Calculated properties

At the DFT-LDA level, the (100) surface of In2GaTe2Se (I4mm) (8.4 Å film) (remark: doubtful: it includes the strain energy of another functional's geometry) shows a surface energy γ of 0.4 J/m^2.

At the r2SCAN+rVV10 level, TlScS2 (0001) (P63/mmc, hexagonal) (remark: may be polar) shows a surface energy γ of 0.9 J/m^2.

At the DFT (r2SCAN) level, the (103) surface of UNiAs2 (P4/nmm) shows a surface energy γ of 1.2 J/m^2.

At the DFT (PBEsol) level, MgSc4Ag5 (1 1 0) (P4/mmm, tetragonal) (9.4 Å film) shows a surface energy γ of 1.2 J/m^2.

According to r2SCAN+rVV10, Pb2Te3 (1 1 1) (C2/c, monoclinic) (remark: perhaps lowered by a distortion) has a surface energy γ of 0.3 J/m^2.

According to DFT (r2SCAN), IrGe (0 1 1) (Pnma, orthorhombic) has a surface energy γ of 1.4 J/m^2.

At the r2SCAN+rVV10 level, P4O7S (1 0 -1) (P-1, triclinic) shows a surface energy γ of 0.1 J/m^2.

According to r2SCAN+SOC, the (001) surface of Ag2In (Cmcm) (12.0 Å film) (remark: doubtful: it includes the strain energy of another functional's geometry) has a surface energy γ of 0.6 J/m^2.